Computed values

| crystal | symmetry | method | result |
|---|---|---|---|
| zinc-blende copper(I) iodide | - | GGA-PBEsol | cell volume 213.3 Å³; number of atoms in the cell 8 |
| orthorhombic Nb1 Ru7 | Cmm2 | r²SCAN | cell volume 223.9 Å³; number of atoms in the cell 16 |
| monoclinic Se2 Sn1 Te2 Ti1 | Pm | PBE+D3(BJ) | cell volume (6 atoms) 160.0 Å³; volume per atom 26.67 Å³ |
| cubic Fe1 Mn1 O8 Ti4 | F-43m | GGA-PBEsol | cell volume (Z = 4) 599.7 Å³ |
| CdI2-type hafnium diselenide | - | r²SCAN+D4 | cell volume (3 atoms) 77.19 Å³ |
| orthorhombic Al1 As3 Ga1 In2 P1 | Pmm2 | HISS | cell volume (8 atoms) 195.3 Å³ |
| tetragonal Ba2 Nb1 O6 Zr1 | P4/mmm | PET-OMAD-S (machine-learned potential) | cell volume (Z = 1) 141.1 Å³; volume per atom 14.11 Å³ |
| trigonal Ce1 O48 Sn16 Tc1 Zr6 | P-31m | r²SCAN | cell volume (Z = 1) 883.4 Å³; volume per atom 12.27 Å³ |
| monoclinic Nb1 Ni2 Si1 | Pm | r²SCAN | cell volume 1007 Å³; number of atoms in the cell 80 |
| monoclinic Ge2 Li1 Na1 O10 Ta2 | C2 | GGA-PBE | cell volume (32 atoms) 411.8 Å³ |
| chalcopyrite copper indium diselenide | - | GGA-PBE | cell volume (16 atoms) 407.6 Å³ |
| hexagonal Ga3 Rh1 Sc3 Si2 | P-62m | GGA-PBEsol | cell volume 147.9 Å³; number of atoms in the cell 9 |
| rhombohedral Co3 Pt1 Si4 | R3 | GGA-PBE | cell volume (hexagonal axes, 24 atoms) 283.5 Å³ |
| rhombohedral Au1 Br6 Cu1 | R-3 | DFT-LDA | cell volume (hexagonal axes, 24 atoms) 587.2 Å³ |
| monoclinic Ag1 P2 Se6 V1 | C2 | GGA-PBE | cell volume (20 atoms) 542.8 Å³; volume per atom 27.14 Å³ |
| orthorhombic barium digermanide (BaGe2) | Imma | r²SCAN | cell volume 681.1 Å³; number of atoms in the cell 24; volume per atom 28.38 Å³ |